First-principles data

| formula | method | remark | result |
|---|---|---|---|
| Rh(001)/rhombohedral perovskite-type LaAlO3(10−14) | r2SCAN+rVV10 | this method failed a lab check: a work of adhesion's change between two substrates | work of separation 1.73 J/m²; work of adhesion (at most twice the metal's surface energy) 1.73 J/m²; contact angle 116 degrees |
| hexagonal Co(0001)/tetragonal ZrO2(101) interface | r2SCAN+rVV10 | this method failed a lab check: work of separation | work of separation 1.37 J/m² |
| rhombohedral Sb(0001)/cubic K2Se(110) interface | r2SCAN+rVV10 | this method failed a lab check: work of separation | work of separation 0.35 J/m² |
| orthorhombic PbO(100)/hexagonal LiO(0001) interface | r2SCAN+rVV10 | - | work of separation 0.393 J/m²; shortest distance across 2.75 Å; interface dipole 0.279 eV |
| hexagonal Pd2Si(11-21)/orthorhombic Cu3Sn(100) interface | r2SCAN+rVV10 | - | work of separation 2.59 J/m²; shortest distance across 2.34 Å; contact potential 0.36 eV |
| W(110) on ZnF2(110) (rutile structure) | r2SCAN+rVV10 | this method failed a lab check: a work of adhesion's change between two substrates | work of separation 1.00 J/m²; work of adhesion (at most twice the metal's surface energy) 1.00 J/m²; contact angle 138 degrees |
| Pb(001)/CuAl2-type W2B(101) | r2SCAN+rVV10 | - | work of separation 2.24 J/m²; work of adhesion (at most twice the metal's surface energy) 0.93 J/m²; contact angle 0 degrees; spacing 1.95 Å |
| orthorhombic V2B3(010)/hexagonal Ta2AlC(0001) interface, lattice match 2 | r2SCAN+rVV10 | - | work of separation 5.20 J/m²; shortest distance across 2.53 Å; contact potential -1.12 eV |
| orthorhombic Ba2ZnAs2(010)/rhombohedral AgInO2(01-12) interface | r2SCAN+rVV10 | - | work of separation 1.15 J/m²; shortest distance across 2.68 Å; interface dipole -2.11 eV |
| Pt(111)/monoclinic tungsten trioxide-type WO3(010) | r2SCAN+rVV10 | this method failed a lab check: a work of adhesion's change between two substrates | work of separation 0.610 J/m²; work of adhesion (at most twice the metal's surface energy) 0.614 J/m²; contact angle 135 degrees |
| C15 NdPt2(100)/tetragonal GeO2(100) interface | r2SCAN+rVV10 | this method failed a lab check: work of separation | work of separation 2.60 J/m² |
| cubic Ir(110)/rhombohedral B6P(01-12) interface | r2SCAN+rVV10 | this method failed a lab check: work of separation | work of separation 4.06 J/m² |
| Hf(0001)/ZrO2(210) (polar orthorhombic hafnia type) | r2SCAN+rVV10 | this method failed its lab check | work of separation 2.16 J/m²; work of adhesion (at most twice the metal's surface energy) 2.16 J/m²; contact angle 90 degrees |
| P63mc ZnO(10-10) on Pnma YScO3(110) | r2SCAN+rVV10 | - | work of separation 1.53 J/m²; shortest distance across 1.97 Å; interface dipole 0.71 eV |
| hexagonal YCu5(0001)/rhombohedral BaSnF6(11-20) interface | r2SCAN+rVV10 | this method failed a lab check: work of separation | work of separation 1.53 J/m² |
| tetragonal HgCdTe2(100) [zincblende (110)]/orthorhombic Ba2ZnAs2(010) interface | r2SCAN+rVV10 | - | work of separation 0.48 J/m²; shortest distance across 2.76 Å; interface dipole 1.74 eV |
| chalcopyrite AgAlTe2(101)/cubic Si(110) interface | r2SCAN+rVV10 | - | work of separation 1.36 J/m²; shortest distance across 2.44 Å; interface dipole 0.137 eV |
| Mo(110)/calcite-type MgCO3(10−14) | r2SCAN+rVV10 | this method failed its lab check | work of separation 0.75 J/m²; work of adhesion (at most twice the metal's surface energy) 0.75 J/m²; contact angle 141 degrees |
| rhombohedral Bi(01-12)/wolframite NiWO4(010) interface | r2SCAN+rVV10 | this method failed a lab check: work of separation | work of separation 0.569 J/m² |
| cubic ScNiSb(100)/tetragonal Sr2TiO4(001) interface | r2SCAN+rVV10 | - | work of separation 0.904 J/m²; shortest distance across 1.89 Å; interface dipole 1.88 eV |
| P-3m1 HfSe2(0001) on P63/mmc BN(0001) | r2SCAN+rVV10 | - | work of separation 0.309 J/m²; shortest distance across 3.41 Å; interface dipole 0.237 eV |
| cubic ScPdSb(110)/tetragonal CuInS2(110) interface | r2SCAN+rVV10 | - | work of separation 1.43 J/m²; shortest distance across 2.49 Å; interface dipole -0.622 eV |
| tetragonal ZrAl3(001)/cubic LuPd(110) interface | r2SCAN+rVV10 | - | work of separation 2.60 J/m²; shortest distance across 2.55 Å; contact potential 0.70 eV |
| tetragonal TaO2(100)/hexagonal ZnS(0001)A [4H polytype] interface | r2SCAN+rVV10 | this method failed a lab check: work of separation | work of separation 1.50 J/m² |